Simulation summary

Compound	Space group	Method	Bader partial charge averaged over Nb sites [e]	Bader partial charge averaged over Mn sites [e]	Bader partial charge averaged over Ru sites [e]
RuMn2Nb3	P4/mmm	r2SCAN meta-GGA	0.87	-0.69	-1.21